First-principles data

r2SCAN with HSE06 band edges run on monoclinic NbCuO3 in P21/c, native O interstitial (remark: further charges may be stable) finished: unpaired electrons (charge 0) = 0.00, unpaired electrons (charge -1) = 1, unpaired electrons (charge -2) = 0.00
TASK run on As2S2O in C2 finished: hole mass (harmonic mean over directions) = 1.090 m_e